We ran r2SCAN on CaRu₃Ge₂ [P6/mmm, No. 191] (no spin) and found that its density is 7.95 g/cm³, its cohesive energy is 5.04 eV/atom and its states at Fermi level is 1.16 per eV per atom.
We ran r2SCAN+rVV10 on NaF [I4₁md, No. 109] and found that its density is 2.91 g/cm³ and its cohesive energy is 3.89 eV/atom. Experiment gives NaF (Fm-3m) a cohesive energy of 182 kcal/mol (six-coordinate structure). Experiment gives NaF (halite type, Fm-3m) a density of 2.839 g/cm³ (X-ray density).